First-principles data

V2PdPt3 (Cmmm) was studied in DFT-r2SCAN, where its PDOS(EF) of vanadium 3d orbitals per eV per atom of V equals 1.47, its PDOS(EF) of palladium 4d orbitals per eV per atom of Pd equals 0.54 and its PDOS(EF) of platinum 5d orbitals per eV per atom of Pt equals 0.46.

AgCoF6 (P-1) (at 300 K) was studied in r2SCAN+U+rVV10, where its lattice thermal conductivity κL in the a direction equals 4.5 W/m·K, its κL along b equals 3.0 W/m·K and its c-axis lattice thermal conductivity equals 5.6 W/m·K.

Within DFT-r2SCAN, Fe3Pd4 (C2/m) is found to have a theoretical bandgap of 0.0 eV.

Within DFT-r2SCAN, Ca2TmTaO6 (P2_1/c) (remark: 4f levels left out) is found to have a ΔE_hull of 0.0 meV/atom, a D_calc of 6.81 g cm⁻³ and a formation enthalpy with spin-orbit coupling of -3.507 eV/atom.

Within DFT-r2SCAN, TaNi2 (Immm) is found to have a polycrystalline transverse sound velocity of 2.595 km/s and a Debye temperature from elastic wave velocities of 369.3 K.

Within DFT-r2SCAN, HfZrPt (Fmmm) is found to have an occupation n_5d per Hf atom of 3.0, an occupied Hf 5d band center relative to the Fermi level of -1.95 eV, an occupation n_4d per Zr atom of 3.1, an occupied Zr 4d band center relative to the Fermi level of -1.61 eV, an occupation n_5d per Pt atom of 8.8 and an occupied Pt 5d band center relative to the Fermi level of -4.29 eV.

SrCrNiP2 (I-4m2) was studied in DFT-r2SCAN, where its theoretical bandgap equals 0.0 eV.

Within DFT-r2SCAN, Sc6ZnP2S3 (C2/m) is found to have a bulk modulus B0 of 95 GPa.

C4H7I2NS2 (Cc) was studied in r2SCAN+rVV10, where its K/G equals 2.39, its vl equals 2.60 km/s, its transverse wave speed cT equals 1.35 km/s, its Debye-averaged speed of sound equals 1.51 km/s, its Debye temperature θD equals 183 K and its κ_min equals 0.49 W/m·K.

the rhombohedral Bi2Te2Se(0001)/orthorhombic SrTa2O6(101) heterointerface was studied in r2SCAN+rVV10 with HSE06 band edges, where its valence band offset Ev(film) − Ev(substrate) equals 1.52 eV.

MgGaRhO4 (P4122) was studied in DFT-r2SCAN (remark: without LO-TO splitting), where its highest-frequency Γ mode without LO–TO splitting equals 658 cm⁻¹.

alpha-GaTe was studied in an optimally tuned hybrid (PBE-based), where its short-range HFX fraction αSR (tuned) equals 29.3 % and its spread of the Wannier function used for tuning equals 3.46 Å².